Within r2SCAN+U, AmFeO₃ [#62] is found to have a shortest Fe–O bond length of 2.00 angstrom and a shortest Am–O bond length of 2.34 angstrom.

Within r2SCAN, Zr3Se4 [Cmmm] is found to have a shortest Zr–Se bond length of 2.66 angstrom.

Within r2SCAN, CaO₁₃Si₃Y₄ [#173] is found to have a shortest Si–O bond length of 1.61 angstrom, a shortest Y–O bond length of 2.20 angstrom and a shortest Ca–O bond length of 2.37 angstrom.

FeMoNbO₆ [#102] was studied in r2SCAN+U, where its shortest Mo–O bond length equals 1.89 angstrom, its shortest Nb–O bond length equals 1.94 angstrom and its shortest Fe–O bond length equals 2.03 angstrom.